Simulation summary

With DFT (PBE), we obtain for Cs3OI [P63/mmc] a unit cell volume (Z = 2) of 439.0 Å³ and a volume per atom of 43.90 Å³.